First-principles data

Calculations on GaNi₄Y (Cmmm) with DFT (r2SCAN) yield a real part of the dielectric function at 633 nm of -7.1 and an Im(ε) at 633 nm of 20.

With DFT (r2SCAN), we obtain for Mg8CuAg2 (C2/m) a real part of the dielectric function at 633 nm of -26 and an Im(ε) at 633 nm of 18.

Calculations on Li2As (P-62c) with DFT (r2SCAN) yield a real part of the dielectric function at 633 nm of 9.0 and an Im(ε) at 633 nm of 3.8.

Calculations on LaRh2GaAs (P4/nmm) with DFT (r2SCAN) yield a real part of the dielectric function at 633 nm of 0.55 and an Im(ε) at 633 nm of 14.

With DFT (r2SCAN), we obtain for Zr₃Y₂CaN₆ (C2/m) a real part of the dielectric function at 633 nm of -0.05 and an Im(ε) at 633 nm of 0.79.

Calculations on NiMnZrSi₂ (I4̄m2) with DFT (r2SCAN) yield a real part of the dielectric function at 633 nm of 2.8 and an Im(ε) at 633 nm of 20.

Calculations on AlAu₂Cu₆ (C2/m) with DFT (r2SCAN) yield a real part of the dielectric function at 633 nm of -15 and an Im(ε) at 633 nm of 9.5.

Calculations on AlIrSr (P4/nmm) with DFT (r2SCAN) yield a real part of the dielectric function at 633 nm of -0.16 and an Im(ε) at 633 nm of 17.

With DFT (r2SCAN), we obtain for Sn₆Au₃La₂ (I4mm) a real part of the dielectric function at 633 nm of -2.3 and an Im(ε) at 633 nm of 22.

With DFT (r2SCAN), we obtain for CuNiSb₄ (P2₁/c) a real part of the dielectric function at 633 nm of -10 and an Im(ε) at 633 nm of 38.

Calculations on Zn₄TaZr (F4̄3m) with DFT (r2SCAN) yield a real part of the dielectric function at 633 nm of -1.5 and an Im(ε) at 633 nm of 18.

Calculations on Pd₄Ba₃As₄ (Pmmm) with DFT (r2SCAN) yield a real part of the dielectric function at 633 nm of 3.2 and an Im(ε) at 633 nm of 8.0.

With DFT (r2SCAN), we obtain for Hf3ZnN (C2/m) a real part of the dielectric function at 633 nm of 5.9 and an Im(ε) at 633 nm of 21.

Calculations on Fe3Co4Pt (P4/mmm) with DFT (r2SCAN) yield a real part of the dielectric function at 633 nm of -5.5 and an Im(ε) at 633 nm of 22.

Calculations on InAg₂Sr₂ (C2/m) with DFT (r2SCAN) yield a real part of the dielectric function at 633 nm of -8.7 and an Im(ε) at 633 nm of 12.

Calculations on Zn₄Rh₅Fe (P4/mmm) with DFT (r2SCAN) yield a real part of the dielectric function at 633 nm of -0.09 and an Im(ε) at 633 nm of 19.